{"formula": "FrRbAg2Se2", "sg": "C2/m", "xc": "PBEsol", "unit-cell volume (Z = 2) [Å³]": 364.6}
{"formula": "Co4PtAl5", "sg": "P4/mmm", "xc": "PBEsol", "unit-cell volume [Å³]": 118.7, "number of formula units Z": 1}
{"formula": "C18H9F4NO2", "sg": "P-1", "xc": "r²SCAN+rVV10", "cell volume [Å³]": 686.8, "number of atoms in the cell": 68}
{"formula": "TaNbAl6", "sg": "C2/m", "xc": "LDA", "volume of the unit cell (16 atoms) [Å³]": 243.1}
{"formula": "Sc2GeTe", "sg": "P63/mmc", "xc": "r²SCAN+SOC", "unit cell volume [Å³]": 187.2, "number of atoms in the cell": 8, "volume per atom [Å³]": 23.40}
{"formula": "Pb4Sn2S2Te3Se", "sg": "Amm2", "xc": "r2SCAN", "cell volume [Å³]": 755.3, "number of formula units Z": 2}
{"formula": "Mg2Au2Ag", "sg": "P4/mbm", "xc": "r2SCAN", "cell volume V (10 atoms) [Å³]": 184.1}
{"formula": "A15 V3Au", "sg": "Pm-3n", "xc": "PET-MAD-S 1.6 (machine-learned potential)", "conventional cell volume (Z = 2) [Å³]": 113.7, "volume per atom [Å³]": 14.22}
{"formula": "Al7N2P3As2", "sg": "Cm", "xc": "LDA", "unit cell volume [Å³]": 477.3, "number of formula units Z": 2}
{"formula": "Sr2Ir5Ga4", "sg": "Fmmm", "xc": "r2SCAN", "conventional cell volume [Å³]": 834.7, "number of formula units Z": 4}
{"formula": "caesium cadmium triiodide", "sg": "Pm-3m", "xc": "SevenNet-0 (machine-learned potential)", "cell volume V [Å³]": 220.4, "number of atoms in the cell": 5, "volume per atom [Å³]": 44.09}
{"formula": "CsTlIn2Br4", "sg": "P2/m", "xc": "AM05", "unit cell volume [Å³]": 315.0, "number of formula units Z": 1, "volume per atom [Å³]": 39.38}
{"formula": "CaCo2Ge2", "sg": "I4/mmm", "xc": "LDA", "unit cell volume [Å³]": 152.2, "number of atoms in the cell": 10}
{"formula": "MnPt5Sb", "sg": "P4/mmm", "xc": "r2SCAN", "unit cell volume [Å³]": 118.0, "number of atoms in the cell": 7, "volume per atom [Å³]": 16.86}
{"formula": "chalcopyrite GaAlP2", "xc": "r2SCAN", "cell volume V [Å³]": 326.1, "number of formula units Z": 4, "volume per atom [Å³]": 20.38}
{"formula": "Co3Si", "sg": "Pm-3m", "xc": "OFR2", "unit cell volume (4 atoms) [Å³]": 40.33}